According to r²SCAN+rVV10, Au₂SiTe₄Zn (I4̄2m) has a conventional cell volume (Z = 2) of 462.7 Å³ and a volume per atom of 28.92 Å³. According to PET-OMat-S (machine-learned potential), VPd2NiGe2 (P21/m) has a conventional cell volume (12 atoms) of 173.0 Å³. At the HSEsol level, Zn4Si2O7(OH)2·H2O (Imm2) shows a volume of the conventional unit cell (40 atoms) of 452.0 Å³. At the GGA-PBEsol level, BiLi₂Na (Immm) shows a unit cell volume (8 atoms) of 165.9 Å³. According to r²SCAN+D4+SOC, La2S2Te (Immm) has a conventional cell volume (10 atoms) of 358.5 Å³. At the r²SCAN level, AuLa (Cmcm) shows a unit cell volume (8 atoms) of 221.5 Å³. According to r²SCAN, Ru₃Ta (R3̄m) has a volume of the unit cell (hexagonal axes) of 522.7 Å³ and a number of atoms in the cell of 36. According to PET-OMat-S (machine-learned potential), Mo₂P₄TaZr (Amm2) has a volume of the unit cell of 252.6 Å³, a number of formula units Z of 2 and a volume per atom of 15.79 Å³. According to r²SCAN, AuLa₂LiO₂S₂ (P4̄m2) has a cell volume (Z = 1) of 144.0 Å³ and a volume per atom of 18.00 Å³. At the GGA-PBEsol level, InMn₃O₆ (R3) (remark: not the ground state) shows a unit-cell volume (hexagonal axes) of 317.7 Å³ and a number of formula units Z of 3. According to r²SCAN, PSc₅Se₄ (I4/m) has a cell volume of 403.1 Å³ and a number of formula units Z of 2. According to GGA-PBE, CoFe₂Pt (P2/m) has a cell volume (Z = 1) of 51.24 Å³ and a volume per atom of 12.81 Å³. According to PET-OMat-S (machine-learned potential), B₄GaN₄P (R3m) has a volume of the conventional unit cell (hexagonal axes) of 243.8 Å³ and a number of atoms in the cell of 30. According to GGA-PBE, NiPPd (P6̄2m) has a volume of the conventional unit cell of 115.8 Å³, a number of formula units Z of 3 and a volume per atom of 12.87 Å³. According to BEEF-vdW, As₂OS₂ (Cmc2₁) (remark: doubtful: it relaxed to a cell whose proportions differ from the given one's by over 8%) has a cell volume V (Z = 4) of 452.2 Å³. At the optB88-vdW level, spinel-type C₄K₂N₄Zn shows a unit cell volume of 1932 Å³, a number of formula units Z of 8 and a volume per atom of 21.95 Å³.